{"formula": "calcium magnesium selenide (CaMgSe2)", "sg": "R-3m", "case": "native Mg interstitial (Mg_i)", "xc": "hybrid DFT (HSE06)", "remark": "further charges may be stable", "(+2/+1) level relative to the valence band maximum [eV]": 2.54, "(+2/+1) level's depth below the conduction band minimum [eV]": 0.83, "(+1/0) level relative to the valence band maximum [eV]": 3.18, "(+1/0) level's depth below the conduction band minimum [eV]": 0.19}
{"formula": "InAgTeSe", "sg": "Cc", "case": "H in an interstitial position (H_i)", "xc": "r2SCAN+rVV10 with HSE06 band edges", "remark": "further charges may be stable", "(+1/−1) level relative to the valence band maximum [eV]": 0.90, "(+1/−1) level's depth below the conduction band minimum [eV]": 0.02}